First-principles data

Task: estimate the r2SCAN meta-GGA result for Rb2Se2O5 in P1.
Answer: volumetric mass density 3.57 g/cc, ΔE vs. competing phases -10 meV/atom and cohesive energy E_c 3.64 eV/atom